| crystal | space group | case | method | remark | net magnetic moment μ [μB/atom] |
|---|---|---|---|---|---|
| B5As4P | I-4 | - | DFT (r2SCAN) | - | 0.00 |
| IrTh2S | Cmcm | - | DFT (r2SCAN) | - | 0.00 |
| Al7ZnSc3Ge | I4/mmm | - | DFT (r2SCAN) | - | 0.00 |
| NaMoGa2F6 | Fm-3m | - | DFT (PBEsol) | - | 0.30 |
| corundum V2O3 | R-3c | -1% biaxial strain in the (11-20) plane | hybrid DFT (HSE06) | doubtful: it relaxed to a cell whose proportions differ from the given one's by over 8% | 0.80 |
| Ba2Tl2GeSe5 | I4/mcm | - | DFT (r2SCAN) | - | 0.00 |
| GaMnPdBa | R3m | - | DFT (r2SCAN) | - | 1.00 |
| ZrSc6Se8 | Fm-3m | - | DFT (r2SCAN) | - | 0.00 |
| Pd3AgCl8 | C2/m | - | r2SCAN+rVV10 | - | 0.00 |
| AmCeCl6 | P-6 | - | r2SCAN+U | - | 0.88 |
| ZrLa2S5 | Pnma | - | DFT (r2SCAN) | - | 0.00 |
| AlFe3Si2 | P6/mmm | - | DFT (LDA) | - | 0.64 |